r2SCAN+rVV10 shifted to the HSE06 gap gives Cd3SeS2 in Fdd2 a computed absorption edge offset above E_g of 0.03 eV, an E_onset (direct absorption, α = 10/μm) of 3.18 eV, an α_dir(589 nm) of 3.6 per μm and a limiting efficiency of a 0.5-micrometre-thick solar cell based on the direct absorption spectrum of 23.9 %.